DFT results

orthorhombic PtTe5 (Cmmm) | r²SCAN | conventional cell volume (Z = 2) 377.6 Å³ | volume per atom 31.46 Å³
monoclinic Al3Y2S6 (C2) | PET-MAD-S 1.6 (machine-learned potential) | cell volume V 451.7 Å³ | number of atoms in the cell 22
tetragonal TiSiC2 (P-4m2) | LDA | unit cell volume 45.58 Å³ | number of atoms in the cell 4
tetragonal GaB2N2P (I-4m2) | GGA-PBEsol | volume of the conventional unit cell (Z = 2) 114.5 Å³
IrPt2 (P-3m1) | SevenNet-0 (machine-learned potential) | cell volume V 45.93 Å³ | number of atoms in the cell 3
trigonal WMo2S9 (P-3m1) | r²SCAN | cell volume V 304.4 Å³ | number of formula units Z 1
MnNiSb (R-3m) | r²SCAN | cell volume (hexagonal axes, 18 atoms) 307.6 Å³
Pb4Cd2Te5Se (C2/m) | GGA-PBEsol | conventional cell volume 732.7 Å³ | number of formula units Z 2 | volume per atom 30.53 Å³
cubic AlBaBO4 (F-43m) | HSE | cell volume V 393.7 Å³ | number of formula units Z 4 | volume per atom 14.06 Å³
orthorhombic ordered Ta0.5Nb0.5Pd2 (Cmmm) | PET-OMAD-S (machine-learned potential) | unit cell volume 186.3 Å³ | number of atoms in the cell 12 | volume per atom 15.53 Å³
zircon VDyO4 | r²SCAN | volume of the unit cell 321.6 Å³ | number of atoms in the cell 24
Mg2Pt3Zn2 (C2/m) | r²SCAN | unit cell volume 227.4 Å³ | number of formula units Z 2 | volume per atom 16.24 Å³